Computed values

- Ti3MoIr2 (Cmmm), (100) surface, 4.4 Å film: SG4 near-Fermi-level density of states (DOS, window half-width ≈ 0.2 eV) 0.964 states/eV per atom
- Mg2Zn3Ga (Cm): DFT (r2SCAN) (remark: metallic, and in good metals electrons carry most of the heat) Pugh's ratio B/G 2.11, longitudinal acoustic velocity 4.62 km s⁻¹, transverse acoustic velocity 2.49 km s⁻¹, mean sound velocity vm 2.78 km s⁻¹, characteristic Debye temperature Θ 321 K, κL,min 0.80 W/m·K
- rhombohedral Au2 Pu1 Zn1 (R-3m): DFT (r2SCAN) NN Au–Zn separation 2.65 angstrom, NN Pu–Au separation 3.00 angstrom
- rhombohedral Ba2 Cl1 N1 (R-3m): r2SCAN+rVV10 ΔE_hull 0.0 meV per atom, energy of cohesion 4.30 eV/atom, density 4.93 g/cm^3
- monoclinic Na1 O8 Tc2 Tl3 (C2/m): hybrid DFT (HSE06) largest absolute integrated magnetization in any Tc atomic sphere 0.41 μ_B
- cubic Al1 Pd1 Y4 (F-43m): DFT (r2SCAN) ΔEf -0.5 eV/atom
- tetragonal Ag1 In2 La1 (I4/mmm): DFT (r2SCAN) energy width ΔE of the hyperbolic window 0.00 eV, average interband dielectric loss factor ε″ over the 800–2500 nm band 49
- rhombohedral Ag1 Ga1 Zn2 (R3m), [1-100]–[11-20] shear strain: +2.25%: HISS near-Fermi-level density of states (DOS, window half-width ≈ 0.2 eV) 0.253 states/eV per atom, ⟨vF⟩ 10.70 10⁵ m/s, energy difference ΔE with respect to the unstrained lattice 0.724 meV per atom, shear stress τ 0.438 GPa
- orthorhombic Os2 Ru1 (Cmcm): DFT (r2SCAN) shear modulus 255 GPa, Young's modulus (Y) 631 GPa
- wurtzite-stannite copper zinc tin sulphide, Cu-on-Zn antisite: DD-RSH-CAM trap level Et − Ev (0/-) 0.92 eV, trap depth Ec − Et (0/-) 0.77 eV
- monoclinic Cd2 Mg1 O6 Os1 (P21/c): DFT (r2SCAN) ⟨V_Bader⟩(Mg) 4.6 Å^3, ⟨V_Bader⟩(Cd) 13.6 Å^3, ⟨V_Bader⟩(Os) 9.7 Å^3, ⟨V_Bader⟩(O) 11.9 Å^3
- orthorhombic S4 Sr1 Tm2 (Pnma): DFT (r2SCAN) effective hole mass parallel to a 0.48 m₀, hole effective mass along [001] 1.4 m₀, hole eff. mass (b direction) 2.5 m₀
- rhombohedral Cu2 Mg1 O4 (R3m): DFT (r2SCAN) mean onsite force constant of the copper atoms 271 N/m, mean onsite force constant of the magnesium atoms 203 N/m, mean onsite force constant of the oxygen atoms 185 N/m
- MgAu6Zn2 (P-3m1): DFT (r2SCAN) computed E_gap with SO coupling 0.00 eV
- SrHfO3 (Pnma), Hf on Sr's site, in the growth that favours it most: r2SCAN with HSE06 band edges defect formation energy ΔHD,q (q = +2, EF = EV) -7.13 eV, defect formation energy ΔHD,q (q = +1, EF = EV) -1.99 eV, defect formation energy ΔHD,q (q = -1, EF = EV) 9.06 eV, defect formation energy ΔHD,q (q = -2, EF = EV) 14.67 eV
- tetragonal Ag6 As5 Ba2(116) (I4/mmm): DFT (r2SCAN) E_surf 0.6 J m-2
- orthorhombic La1 Te3 Y1 (Cmcm): HSE06 with spin-orbit coupling where it matters, averaged at 300 K, over all directions avg. mh* at the HSE06 level 0.38 m₀
- trigonal Al4 N3 P1 (P3m1), same cell size and shape as Ga4N3P: DFT (PBEsol) lowest Γ-point phonon frequency excluding acoustic modes (imaginary reported as negative) 105.6 cm-1
- orthorhombic H2 Hf1 Se1 (Pmn21), under uniaxial strain of +2% in the [100] direction, other dimensions fixed: DFT (PBEsol) lowest Γ-point phonon frequency excluding acoustic modes (imaginary reported as negative) 89.33 cm-1
- Hf2RhAu3 (P4mm): PBEsol with spin–orbit coupling superconducting gap Δ 0.077 meV, London penetration depth λL 75 nm, ξ 700 nm, phonon-enhanced Sommerfeld coefficient 9.8 mJ/(K² mol of formula units), electronic density of states N(EF) for both spin directions 0.46 per eV per atom, Drude plasma energy 3.2 eV
- monoclinic Br8 Fe3 (C2/m): r2SCAN+U+rVV10 ΔE_hull 45 meV per atom, density 4.10 g/cm^3
- monoclinic Ac1 Cs3 Te6 Th2 (C2/m): r2SCAN+rVV10 D(EF) with spin-orbit interaction 0.57 per eV per atom
- monoclinic Ba5 Cr1 N5 (C2/m), neutral vacancy on the N sublattice, under N-rich conditions, 4i site with fractional coordinates 0.35, 0, 0.31: r2SCAN+rVV10 change in total magnetic moment 3 μ_B
- Mo5Si3(101) with a Cu(111) overlayer: r2SCAN+rVV10 W_sep 3.46 J m-2, work of adhesion (limited to the metal's work of cohesion) 3.46 J m-2, film–substrate separation 1.81 angstrom